Calculated properties

Calculations on monoclinic Ga₃InAs₃Sb (space group Cm) with LDA yield a unit cell volume (16 atoms) of 403.4 Å³ and a volume per atom of 25.21 Å³. With HSE06, we obtain for tetragonal Sn₄InPd (space group P4/mmm) a volume of the conventional unit cell of 157.6 Å³ and a number of formula units Z of 1. Calculations on Mo6RuGe (space group Pm-3) with r2SCAN yield a conventional cell volume (8 atoms) of 121.3 Å³. Calculations on tetragonal Ga₃YTe₄ (space group I422) with PBE yield a conventional cell volume (16 atoms) of 433.1 Å³ and a volume per atom of 27.07 Å³. With TM, we obtain for La2RhGa (space group P4/mmm) a cell volume V (Z = 1) of 95.85 Å³ and a volume per atom of 23.96 Å³. Calculations on Pb2ZrHfO6 (space group P4mm) with PBEsol yield a unit cell volume (10 atoms) of 142.1 Å³. With SevenNet-l3i5 (machine-learned potential), we obtain for tetragonal InMgPd₈Pt₂Ge₂ (space group I4/mmm) a unit cell volume of 461.8 Å³, a number of atoms in the cell of 28 and a volume per atom of 16.49 Å³. With HSE06, we obtain for KMgBi (space group P4/nmm) a unit-cell volume (Z = 2) of 202.6 Å³. With rev-vdW-DF2, we obtain for hexagonal NbIn₃S₂ (space group P-6m2) a volume of the conventional unit cell (6 atoms) of 137.5 Å³. Calculations on orthorhombic Te₂V₂O₉ (space group Fdd2) with MACE-MPA-0 (machine-learned potential) yield a cell volume (Z = 8) of 1450 Å³. Calculations on tetragonal GaSb₂Te (space group P4/mmm) with r2SCAN+rVV10 yield a volume of the conventional unit cell of 109.1 Å³, a number of formula units Z of 1 and a volume per atom of 27.27 Å³. With rSCAN, we obtain for TiAlGe (space group P-62m) a unit cell volume of 141.9 Å³ and a number of formula units Z of 3.